| formula | symmetry | method | computed minimum direct energy gap [eV] |
|---|---|---|---|
| trigonal Li2BaW2O8 | P-3 | HSE | 6.76 |